DFT results

| formula | space group | theory | result |
|---|---|---|---|
| Al4 S5 Se1 | P1 | r²SCAN | conventional cell volume (10 atoms) 226.3 Å³; volume per atom 22.63 Å³ |
| Fe1 Ga4 La1 Ni8 | I4/mcm | r²SCAN | conventional cell volume (Z = 4) 748.2 Å³ |
| Al1 Mo3 Nb2 | R-3m | PET-OMat-S (machine-learned potential) | conventional cell volume (hexagonal axes) 303.4 Å³; number of atoms in the cell 18 |
| Cs1 O6 Ta1 Te1 | P4_122 | PBEsol | conventional cell volume (36 atoms) 552.2 Å³ |
| Hf1 Te4 | P4/mcc | r²SCAN | conventional cell volume 322.4 Å³; number of formula units Z 2 |
| ZrTi2N4 | Cmcm | r²SCAN | conventional cell volume (Z = 4) 290.4 Å³ |
| CaAu5Si2 | Immm | HSE06 | conventional cell volume (16 atoms) 305.5 Å³; volume per atom 19.09 Å³ |
| Co7 Ge6 Zr4 | Im-3m | revPBE | conventional cell volume (34 atoms) 497.1 Å³ |
| Au1 Ta3 | P4/mmm | r²SCAN | conventional cell volume 70.96 Å³; number of atoms in the cell 4; volume per atom 17.74 Å³ |
| Ag3 Ir1 Rh8 Zn12 | P4/mmm | r²SCAN | conventional cell volume 330.2 Å³; number of atoms in the cell 24 |
| Al1 N1 Ti2 | P6_3/mmc | SevenNet-0 (machine-learned potential) | conventional cell volume (Z = 2) 106.4 Å³; volume per atom 13.30 Å³ |
| Br1 Dy1 O1 | P4/nmm | r2SCAN+D4 | conventional cell volume 121.8 Å³; number of atoms in the cell 6 |
| Ag1 Au1 K2 O4 | P-1 | PBEsol | conventional cell volume 124.2 Å³; number of atoms in the cell 8 |
| Cs2TlIrCl6 | Fm-3m | MACE-MPA-0 (machine-learned potential) | conventional cell volume (Z = 4) 1340 Å³ |
| Li3Cu8Se8 | P4/mmm | r2SCAN+rVV10 | conventional cell volume 362.3 Å³; number of atoms in the cell 19 |
| Al1 Ir2 Sc1 | Fm-3m | r²SCAN | conventional cell volume 239.3 Å³; number of formula units Z 4 |
| Se2 Te1 Y2 | Pnma | rev-vdW-DF2 | conventional cell volume 518.8 Å³; number of atoms in the cell 20 |
| Nb1 Pd2 Pt1 | P4/mmm | HISS | conventional cell volume (Z = 1) 60.97 Å³; volume per atom 15.24 Å³ |
| Pb2Si | I-4m2 | PBEsol | conventional cell volume (Z = 4) 399.4 Å³ |
| In1 Ni1 Pt1 Y1 | P6_3mc | MACE-MPA-0 (machine-learned potential) | conventional cell volume 155.4 Å³; number of formula units Z 2; volume per atom 19.43 Å³ |
| Hf1 Mg1 Pd1 Zr1 | P4mm | PET-OMat-S (machine-learned potential) | conventional cell volume (Z = 1) 80.92 Å³; volume per atom 20.23 Å³ |
| Hf3RhCo2Al3 | P-62m | r2SCAN-L | conventional cell volume 141.8 Å³; number of atoms in the cell 9 |
| Cr3 Ga2 Mo3 | R32 | PBE | conventional cell volume (hexagonal axes) 333.3 Å³; number of formula units Z 3 |
| As1 Cd1 Ge1 P1 | I2_12_12_1 | r²SCAN | conventional cell volume 381.0 Å³; number of atoms in the cell 16 |
| Co1 Os3 Si4 Y2 | P4_2/mcm | r²SCAN | conventional cell volume (Z = 2) 324.0 Å³ |
| Al1 Mo1 | Cmmm | rev-vdW-DF2 | conventional cell volume 61.33 Å³; number of formula units Z 2 |
| As1 Ti6 | P-31m | PBEsol | conventional cell volume 125.9 Å³; number of atoms in the cell 7 |
| Al1 As2 Ga2 Sb1 | P3m1 | WC | conventional cell volume 149.0 Å³; number of formula units Z 1 |
| Sc2Au2Sn | P4/mbm | r2SCAN+rVV10 | conventional cell volume 200.9 Å³; number of formula units Z 2 |
| Hg1 Mg1 P4 Si2 | I-4 | PBEsol | conventional cell volume 332.2 Å³; number of formula units Z 2 |
| potassium metagallate (KGaO2) | Pbca | r²SCAN | conventional cell volume (Z = 16) 961.9 Å³ |
| Cs2AlH5 | P4/mmm | PET-OMAD-S (machine-learned potential) | conventional cell volume 151.3 Å³; number of formula units Z 1 |